LiInBr2I2 (space group P2/m) by PBE+D3(BJ) → unit-cell volume (6 atoms) 184.7 Å³
orthorhombic Ca₂MnN₃ (space group Cmce) by DFT-r2SCAN → unit-cell volume (48 atoms) 647.5 Å³
TaNb7Ru (space group Imm2) by PET-OMat-S (machine-learned potential) → unit-cell volume (Z = 2) 319.4 Å³
bcc indium metal by DFT (LDA) → unit-cell volume 49.81 Å³, number of atoms in the cell 2